- gadolinium manganese gallium sulfide (Gd₃MnGaS₇) (space group P6₃): DFT (r2SCAN) vib. free energy (50 K) 35 meV atom⁻¹, vib. free energy (100 K) 32 meV atom⁻¹, vib. free energy (200 K) 14 meV atom⁻¹, vib. free energy (298 K) -14 meV atom⁻¹, vib. free energy (600 K) -141 meV atom⁻¹, vib. free energy (1000 K) -369 meV atom⁻¹
- Ba3InRhO6 (space group R-3c): DFT (r2SCAN) vib. free energy (50 K) 50 meV atom⁻¹, vib. free energy (100 K) 47 meV atom⁻¹, vib. free energy (200 K) 34 meV atom⁻¹, vib. free energy (298 K) 12 meV atom⁻¹, vib. free energy (600 K) -94 meV atom⁻¹, vib. free energy (1000 K) -293 meV atom⁻¹
- LaSb₅O₁₂ (space group R3̄m): DFT (r2SCAN) vib. free energy (50 K) 67 meV atom⁻¹, vib. free energy (100 K) 66 meV atom⁻¹, vib. free energy (200 K) 56 meV atom⁻¹, vib. free energy (298 K) 39 meV atom⁻¹, vib. free energy (600 K) -48 meV atom⁻¹, vib. free energy (1000 K) -219 meV atom⁻¹
- As₂TeSe₂ (space group C2/m): r2SCAN+rVV10 vib. free energy (50 K) 22 meV atom⁻¹, vib. free energy (100 K) 16 meV atom⁻¹, vib. free energy (200 K) -10 meV atom⁻¹, vib. free energy (298 K) -48 meV atom⁻¹, vib. free energy (600 K) -206 meV atom⁻¹, vib. free energy (1000 K) -477 meV atom⁻¹
- barium indium phosphide (BaIn₂P₂) (space group P6₃/mmc): r2SCAN+rVV10 vib. free energy (50 K) 29 meV atom⁻¹, vib. free energy (100 K) 25 meV atom⁻¹, vib. free energy (200 K) 3 meV atom⁻¹, vib. free energy (298 K) -29 meV atom⁻¹, vib. free energy (600 K) -171 meV atom⁻¹, vib. free energy (1000 K) -419 meV atom⁻¹
- K4CuAgAs2 (space group C2/m): r2SCAN+rVV10 vib. free energy (50 K) 20 meV atom⁻¹, vib. free energy (100 K) 14 meV atom⁻¹, vib. free energy (200 K) -14 meV atom⁻¹, vib. free energy (298 K) -53 meV atom⁻¹, vib. free energy (600 K) -216 meV atom⁻¹, vib. free energy (1000 K) -493 meV atom⁻¹
- scandium indium sulfide (ScInS₃) (space group Cmc2₁): r2SCAN+rVV10 vib. free energy (50 K) 38 meV atom⁻¹, vib. free energy (100 K) 35 meV atom⁻¹, vib. free energy (200 K) 18 meV atom⁻¹, vib. free energy (298 K) -8 meV atom⁻¹, vib. free energy (600 K) -131 meV atom⁻¹, vib. free energy (1000 K) -352 meV atom⁻¹
- SrCaTi2O6 (space group Pmc21): DFT (r2SCAN) vib. free energy (50 K) 62 meV atom⁻¹, vib. free energy (100 K) 61 meV atom⁻¹, vib. free energy (200 K) 52 meV atom⁻¹, vib. free energy (298 K) 35 meV atom⁻¹, vib. free energy (600 K) -54 meV atom⁻¹, vib. free energy (1000 K) -228 meV atom⁻¹
- sodium hexahydroxyplatinate (space group P3̄): r2SCAN+rVV10 vib. free energy (50 K) 167 meV atom⁻¹, vib. free energy (100 K) 166 meV atom⁻¹, vib. free energy (200 K) 159 meV atom⁻¹, vib. free energy (298 K) 148 meV atom⁻¹, vib. free energy (600 K) 85 meV atom⁻¹, vib. free energy (1000 K) -43 meV atom⁻¹
- MgMoO₄·H₂O (space group P1̄): DFT (r2SCAN) vib. free energy (50 K) 126 meV atom⁻¹, vib. free energy (100 K) 124 meV atom⁻¹, vib. free energy (200 K) 116 meV atom⁻¹, vib. free energy (298 K) 102 meV atom⁻¹, vib. free energy (600 K) 26 meV atom⁻¹, vib. free energy (1000 K) -123 meV atom⁻¹
- MgAuGa (space group P-62m): DFT (r2SCAN) vib. free energy (50 K) 25 meV atom⁻¹, vib. free energy (100 K) 19 meV atom⁻¹, vib. free energy (200 K) -5 meV atom⁻¹, vib. free energy (298 K) -40 meV atom⁻¹, vib. free energy (600 K) -191 meV atom⁻¹, vib. free energy (1000 K) -452 meV atom⁻¹
- calcium magnesium tungsten nitride (CaMg₂WN₄) (space group Pmn2₁): DFT (r2SCAN) vib. free energy (50 K) 74 meV atom⁻¹, vib. free energy (100 K) 73 meV atom⁻¹, vib. free energy (200 K) 65 meV atom⁻¹, vib. free energy (298 K) 51 meV atom⁻¹, vib. free energy (600 K) -28 meV atom⁻¹, vib. free energy (1000 K) -187 meV atom⁻¹
- Sb2Se3 (space group C2/m): r2SCAN+rVV10 vib. free energy (50 K) 19 meV atom⁻¹, vib. free energy (100 K) 12 meV atom⁻¹, vib. free energy (200 K) -16 meV atom⁻¹, vib. free energy (298 K) -56 meV atom⁻¹, vib. free energy (600 K) -223 meV atom⁻¹, vib. free energy (1000 K) -505 meV atom⁻¹
- rubidium yttrium bismuth selenide (Rb₂YBiSe₄) (space group P2/m): r2SCAN+rVV10 vib. free energy (50 K) 19 meV atom⁻¹, vib. free energy (100 K) 12 meV atom⁻¹, vib. free energy (200 K) -16 meV atom⁻¹, vib. free energy (298 K) -56 meV atom⁻¹, vib. free energy (600 K) -222 meV atom⁻¹, vib. free energy (1000 K) -502 meV atom⁻¹
- BaCa2F6 (space group C2/m): DFT (r2SCAN) vib. free energy (50 K) 41 meV atom⁻¹, vib. free energy (100 K) 37 meV atom⁻¹, vib. free energy (200 K) 21 meV atom⁻¹, vib. free energy (298 K) -4 meV atom⁻¹, vib. free energy (600 K) -124 meV atom⁻¹, vib. free energy (1000 K) -341 meV atom⁻¹
- aluminum chromium tin oxide (AlCrSnO₆) (space group P4₂nm): r2SCAN+U vib. free energy (50 K) 77 meV atom⁻¹, vib. free energy (100 K) 77 meV atom⁻¹, vib. free energy (200 K) 71 meV atom⁻¹, vib. free energy (298 K) 59 meV atom⁻¹, vib. free energy (600 K) -12 meV atom⁻¹, vib. free energy (1000 K) -160 meV atom⁻¹
- mercury manganese oxide (Hg₂Mn₃O₈) (space group C2/m): r2SCAN+U vib. free energy (50 K) 68 meV atom⁻¹, vib. free energy (100 K) 66 meV atom⁻¹, vib. free energy (200 K) 57 meV atom⁻¹, vib. free energy (298 K) 41 meV atom⁻¹, vib. free energy (600 K) -45 meV atom⁻¹, vib. free energy (1000 K) -214 meV atom⁻¹
- Zn4P6ON12 (space group I-43m): DFT (r2SCAN) vib. free energy (50 K) 104 meV atom⁻¹, vib. free energy (100 K) 103 meV atom⁻¹, vib. free energy (200 K) 97 meV atom⁻¹, vib. free energy (298 K) 87 meV atom⁻¹, vib. free energy (600 K) 26 meV atom⁻¹, vib. free energy (1000 K) -105 meV atom⁻¹
- calcium gallium iridium oxide (CaGaIrO₆) (space group P3̄1c): DFT (r2SCAN) vib. free energy (50 K) 65 meV atom⁻¹, vib. free energy (100 K) 64 meV atom⁻¹, vib. free energy (200 K) 54 meV atom⁻¹, vib. free energy (298 K) 37 meV atom⁻¹, vib. free energy (600 K) -52 meV atom⁻¹, vib. free energy (1000 K) -224 meV atom⁻¹
- Ta9NbO25 (space group I-4): DFT (r2SCAN) vib. free energy (50 K) 69 meV atom⁻¹, vib. free energy (100 K) 67 meV atom⁻¹, vib. free energy (200 K) 58 meV atom⁻¹, vib. free energy (298 K) 40 meV atom⁻¹, vib. free energy (600 K) -48 meV atom⁻¹, vib. free energy (1000 K) -220 meV atom⁻¹
- Y-Pd-Ga compound YPd₂Ga (space group Pnma): DFT (r2SCAN) vib. free energy (50 K) 24 meV atom⁻¹, vib. free energy (100 K) 19 meV atom⁻¹, vib. free energy (200 K) -5 meV atom⁻¹, vib. free energy (298 K) -40 meV atom⁻¹, vib. free energy (600 K) -192 meV atom⁻¹, vib. free energy (1000 K) -453 meV atom⁻¹
- orthorhombic perovskite TbRhO₃: DFT (r2SCAN) vib. free energy (50 K) 64 meV atom⁻¹, vib. free energy (100 K) 62 meV atom⁻¹, vib. free energy (200 K) 53 meV atom⁻¹, vib. free energy (298 K) 36 meV atom⁻¹, vib. free energy (600 K) -53 meV atom⁻¹, vib. free energy (1000 K) -227 meV atom⁻¹
- hexagonal TlNiF3 (space group P63/mmc): r2SCAN+U vib. free energy (50 K) 38 meV atom⁻¹, vib. free energy (100 K) 34 meV atom⁻¹, vib. free energy (200 K) 15 meV atom⁻¹, vib. free energy (298 K) -13 meV atom⁻¹, vib. free energy (600 K) -142 meV atom⁻¹, vib. free energy (1000 K) -371 meV atom⁻¹
- copper aluminum chromium selenide (CuAlCr₄Se₈) (space group F4̄3m): DFT (r2SCAN) vib. free energy (50 K) 34 meV atom⁻¹, vib. free energy (100 K) 31 meV atom⁻¹, vib. free energy (200 K) 15 meV atom⁻¹, vib. free energy (298 K) -12 meV atom⁻¹, vib. free energy (600 K) -138 meV atom⁻¹, vib. free energy (1000 K) -364 meV atom⁻¹
- thallium copper neptunium sulfide (Tl₂Cu₂NpS₄) (space group C2/m): DFT (r2SCAN) vib. free energy (50 K) 25 meV atom⁻¹, vib. free energy (100 K) 18 meV atom⁻¹, vib. free energy (200 K) -9 meV atom⁻¹, vib. free energy (298 K) -46 meV atom⁻¹, vib. free energy (600 K) -205 meV atom⁻¹, vib. free energy (1000 K) -475 meV atom⁻¹
- CuC₆O₄N₈H₄ (space group P1̄): r2SCAN+rVV10 vib. free energy (50 K) 159 meV atom⁻¹, vib. free energy (100 K) 158 meV atom⁻¹, vib. free energy (200 K) 150 meV atom⁻¹, vib. free energy (298 K) 138 meV atom⁻¹, vib. free energy (600 K) 77 meV atom⁻¹, vib. free energy (1000 K) -46 meV atom⁻¹
- Cs2(N3)Br (space group P4/mbm): r2SCAN+rVV10 vib. free energy (50 K) 61 meV atom⁻¹, vib. free energy (100 K) 54 meV atom⁻¹, vib. free energy (200 K) 28 meV atom⁻¹, vib. free energy (298 K) -8 meV atom⁻¹, vib. free energy (600 K) -155 meV atom⁻¹, vib. free energy (1000 K) -405 meV atom⁻¹
- Ba2MgGa2As4 (space group C2/m): r2SCAN+rVV10 vib. free energy (50 K) 24 meV atom⁻¹, vib. free energy (100 K) 18 meV atom⁻¹, vib. free energy (200 K) -6 meV atom⁻¹, vib. free energy (298 K) -41 meV atom⁻¹, vib. free energy (600 K) -194 meV atom⁻¹, vib. free energy (1000 K) -457 meV atom⁻¹
- C₈H₁₀FeO₄ (space group P1̄): r2SCAN+rVV10 vib. free energy (50 K) 212 meV atom⁻¹, vib. free energy (100 K) 211 meV atom⁻¹, vib. free energy (200 K) 206 meV atom⁻¹, vib. free energy (298 K) 198 meV atom⁻¹, vib. free energy (600 K) 155 meV atom⁻¹, vib. free energy (1000 K) 63 meV atom⁻¹
- tin telluride (Sn₃Te₄) (space group R3̄m): r2SCAN+rVV10 vib. free energy (50 K) 15 meV atom⁻¹, vib. free energy (100 K) 6 meV atom⁻¹, vib. free energy (200 K) -27 meV atom⁻¹, vib. free energy (298 K) -72 meV atom⁻¹, vib. free energy (600 K) -254 meV atom⁻¹, vib. free energy (1000 K) -555 meV atom⁻¹
- Tl2Mn(H2P2O7)2·2H2O (space group P-1): r2SCAN+U vib. free energy (50 K) 140 meV atom⁻¹, vib. free energy (100 K) 138 meV atom⁻¹, vib. free energy (200 K) 128 meV atom⁻¹, vib. free energy (298 K) 112 meV atom⁻¹, vib. free energy (600 K) 37 meV atom⁻¹, vib. free energy (1000 K) -107 meV atom⁻¹
- Ta-Pt-Ga compound TaPtGa (space group F4̄3m): DFT (r2SCAN) vib. free energy (50 K) 29 meV atom⁻¹, vib. free energy (100 K) 26 meV atom⁻¹, vib. free energy (200 K) 7 meV atom⁻¹, vib. free energy (298 K) -23 meV atom⁻¹, vib. free energy (600 K) -158 meV atom⁻¹, vib. free energy (1000 K) -396 meV atom⁻¹